Simulation summary

Task: estimate the r²SCAN result for Ba2TaF9 [P-62m].
Answer: volume of the unit cell (36 atoms) 499.7 Å³

Task: estimate the PBEsol result for ZnMg3S4 [P-43m].
Answer: cell volume 198.0 Å³ and number of atoms in the cell 8

Q: What does r²SCAN give for AgS3O10 [C2/c]?
A: The unit cell volume is 804.2 Å³ and the number of atoms in the cell is 56.

Task: estimate the SG4 result for AgHBr2 [I4/mcm, No. 140].
Answer: conventional cell volume (16 atoms) 312.1 Å³

Q: What does PBEsol give for Zn3MgSe4 [R3m, No. 160]?
A: The volume of the unit cell (hexagonal axes) is 558.0 Å³, the number of formula units Z is 3 and the volume per atom is 23.25 Å³.

Task: estimate the LDA result for GaScCu2O4 [P-3m1, No. 164].
Answer: unit-cell volume 91.56 Å³ and number of atoms in the cell 8

Task: estimate the SevenNet-0 (machine-learned potential) result for Cu5In [P-62m].
Answer: volume of the unit cell (6 atoms) 81.05 Å³ and volume per atom 13.51 Å³

Task: estimate the HSE06 result for Ag2YLaTe4 [P21, No. 4].
Answer: unit cell volume 505.5 Å³, number of atoms in the cell 16 and volume per atom 31.59 Å³

Q: What does SevenNet-0 (machine-learned potential) give for TiZrN2 [Cm, No. 8]?
A: The unit cell volume is 352.7 Å³, the number of formula units Z is 8 and the volume per atom is 11.02 Å³.

Task: estimate the r²SCAN result for CaLaFe2Ge4 [P1].
Answer: volume of the conventional unit cell 158.5 Å³ and number of atoms in the cell 8

Task: estimate the r2SCAN+rVV10 result for TiTe [P-6m2, No. 187].
Answer: unit-cell volume (Z = 1) 42.12 Å³

Q: What does PBEsol give for Ca2GeO4 [P21/c, No. 14]?
A: The unit cell volume is 363.0 Å³ and the number of formula units Z is 4.

Q: What does r²SCAN give for Ti2CuBSe2 [P3m1, No. 156]?
A: The unit-cell volume is 95.52 Å³ and the number of atoms in the cell is 6.

Q: What does GFN1-xTB (tight binding) give for Ge3Si2C [I-4m2, No. 119]?
A: The unit cell volume (Z = 2) is 236.3 Å³.

Q: What does MACE-MPA-0 (machine-learned potential) give for Na4SO5 [I4, No. 79]?
A: The unit cell volume (Z = 2) is 250.1 Å³.

Q: What does AM05 give for KRbAg2O4 [Amm2]?
A: The cell volume is 324.8 Å³ and the number of atoms in the cell is 16.

Q: What does PET-OMat-S (machine-learned potential) give for Ni6Co [C2/m, No. 12]?
A: The unit cell volume (Z = 2) is 150.8 Å³.

Task: estimate the PBE+D3(BJ) result for AlB3N4 [Imm2, No. 44].
Answer: cell volume (Z = 2) 158.1 Å³

Q: What does rMS-RPBEl give for ZnSnPBi [Cc]?
A: The unit cell volume (Z = 4) is 454.0 Å³ and the volume per atom is 28.38 Å³.

Q: What does r2SCAN+SOC give for TiInNaF6 [P312, No. 149]?
A: The unit-cell volume (Z = 1) is 154.2 Å³.

Task: estimate the PBEsol result for WNbO5 [I4mm, No. 107].
Answer: unit cell volume (14 atoms) 255.6 Å³ and volume per atom 18.26 Å³

Q: What does PBEsol give for CrGa4 [Im-3m]?
A: The unit-cell volume (10 atoms) is 173.7 Å³.

Task: estimate the r²SCAN result for SnAu2Na3 [Fd-3m, No. 227].
Answer: unit cell volume 2266 Å³ and number of atoms in the cell 96

Q: What does revPBE+D3 give for Mg7Si4O16H2 [C2, No. 5]?
A: The unit-cell volume (58 atoms) is 541.7 Å³ and the volume per atom is 9.340 Å³.

Task: estimate the SevenNet-0 (machine-learned potential) result for BiHo [Fm-3m, No. 225].
Answer: conventional cell volume (Z = 4) 252.2 Å³ and volume per atom 31.53 Å³

Q: What does r²SCAN give for PdReN2 [P63/mmc]?
A: The unit cell volume is 89.04 Å³ and the number of formula units Z is 2.

Task: estimate the r2SCAN+rVV10 result for MgPdInSb3 [Imm2].
Answer: volume of the conventional unit cell 685.0 Å³ and number of atoms in the cell 24

Q: What does PBEsol give for W5Ta [P-3m1, No. 164]?
A: The volume of the conventional unit cell (Z = 1) is 95.71 Å³ and the volume per atom is 15.95 Å³.

Task: estimate the r²SCAN result for Zn2Sc5Sb [Cmcm, No. 63].
Answer: cell volume V (32 atoms) 691.2 Å³

Q: What does PBE give for CuRe2 [P63/mmc, No. 194]?
A: The unit cell volume (Z = 2) is 86.04 Å³.

Q: What does PBEsol give for Ni3Sn4 [P-3m1]?
A: The unit-cell volume is 129.8 Å³ and the number of atoms in the cell is 7.

Task: estimate the CHGNet 0.3.0 (machine-learned potential) result for rock-salt PbTe.
Answer: volume of the unit cell 284.2 Å³ and number of atoms in the cell 8